Crystal; Symmetry; Method; Formation energy [eV atom⁻¹]
hafnium oxysulfide (HfOS); #166; r2SCAN; -2.7
RbBe2F5; #150; r²SCAN+rVV10; -3.5
Si3Br7; #2; r²SCAN+D4; -0.6
KRh2Ge2; I4/mmm; r2SCAN; -0.5
Na3Cu2Te3; #12; r²SCAN+rVV10; -0.6
Y2Mn2AsPO2; P4mm; r2SCAN; -2.2
CaPt2P2; #139; r2SCAN; -0.8
zinc silicon nitride (ZnSiN2); #156; r²SCAN+D3(BJ); -0.7